- Ga<sub>5</sub>AlAuLa in P4mm, No. 99: PET-OMAD-S (machine-learned potential) volume of the conventional unit cell (8 atoms) 156.3 Å³